DFT results

Within r²SCAN+rVV10, amorphous La58Sr42 oxide (remark: a learned potential made the glass) is found to have an electronic contribution to the dielectric constant of 3.88 and an ε_static of 22.6.
Within r²SCAN+rVV10, amorphous Ge25Sb20Si7Te48 (remark: a learned potential made the glass) is found to have an electronic contribution to the dielectric constant of 18.7 and an ε_static of 35.1.